First-principles data

Within HSE, interstitial titanium diffusion in hexagonal BN [P6$_{3}$/mmc] (+2 charge state, unpaired electrons: 2) is found to have a migration barrier (within the (0 0 1) plane) of 0.95 eV.